{"compound": "Zr2Ge3", "space_group": "#69", "method": "r2SCAN", "net magnetic moment [μB/formula unit]": 0.00}
{"compound": "HfSn", "space_group": "#198", "method": "PBEsol", "net moment [μB/formula unit]": 0.00}
{"compound": "La5Zn2Ge", "space_group": "#140", "method": "r2SCAN", "magnetic moment per formula unit [μB]": 0.6}
{"compound": "Fe2CoNi", "space_group": "Pm-3m", "method": "r2SCAN", "total magnetic moment [μB/formula unit]": 8.65}
{"compound": "Cu2Al2Se3S", "space_group": "C2", "method": "HSE06", "magnetic moment per formula unit [μB]": 0.00}
{"compound": "Ag2MgGeSe4", "space_group": "#121", "method": "r2SCAN", "total spin moment [μB/formula unit]": 0.00}
{"compound": "Zn4In3GaAs4Te4", "space_group": "#8", "method": "r2SCAN+rVV10", "total magnetic moment per formula unit [μB]": 0.00}
{"compound": "MgNi2Sb", "space_group": "P63/mmc", "method": "r2SCAN", "magnetic moment [μB/formula unit]": 0.00}
{"compound": "Na2ZnTe2", "space_group": "#72", "method": "PBE", "net moment m per formula unit [μ_B]": 0.00}
{"compound": "Ti2MnFe3Si2", "space_group": "#160", "method": "r2SCAN", "magnetic moment [μB per formula unit]": 0.99}
{"compound": "Co2TaAl", "space_group": "#123", "method": "r2SCAN", "total spin moment per formula unit [μB]": 2.0}
{"compound": "KLaRu2O6", "space_group": "#123", "method": "AM05", "remark": "doubtful", "net moment m per formula unit [μ_B]": 0.01}
{"compound": "Y2Mn2FeCoGe4", "space_group": "#21", "method": "r2SCAN+rVV10", "remark": "another spin order may be lower", "net magnetic moment [μB/formula unit]": 10.91}
{"compound": "MnIr4Al5", "space_group": "#123", "method": "r2SCAN", "magnetic moment per formula unit [μB]": 0.00}
{"compound": "VHg", "space_group": "R-3m", "method": "SCAN+rVV10", "remark": "not the ground state; doubtful: it relaxed to a cell whose proportions differ from the given one's by over 8%", "magnetic moment [μB/formula unit]": 2.65}
{"compound": "CrRu", "space_group": "#221", "method": "LDA", "remark": "other calculations of this phase find no net moment", "magnetic moment [μB per formula unit]": 1.54}
{"compound": "Ac3ThBi4", "space_group": "#65", "method": "r2SCAN", "total magnetic moment [μB/formula unit]": 0.00}
{"compound": "NaLi2MoF6", "space_group": "#148", "method": "MS1", "remark": "another spin order may be lower", "total magnetic moment [μB per formula unit]": 3.0}
{"compound": "CsAgZrS3", "space_group": "#63", "method": "r2SCAN", "total magnetic moment [μB per formula unit]": 0.00}
{"compound": "Er7FeI12", "space_group": "#148", "method": "r2SCAN", "remark": "4f moments left out; the magnetic order is undecided", "total spin moment [μB/formula unit]": 0.00}
{"compound": "Co3Pt4Sn4", "space_group": "#156", "method": "PBEsol", "remark": "another spin order may be lower", "total moment μ_tot [μB per formula unit]": 0.53}
{"compound": "Sr3Cr4O7", "space_group": "#139", "method": "r2SCAN+U", "net magnetic moment [μB/formula unit]": 0.00}
{"compound": "PrNiSi2", "space_group": "#63", "method": "r2SCAN", "remark": "4f moments left out", "magnetic moment [μB per formula unit]": 0.00}
{"compound": "MoIrB", "space_group": "#186", "method": "r2SCAN", "total magnetic moment [μB/formula unit]": 0.00}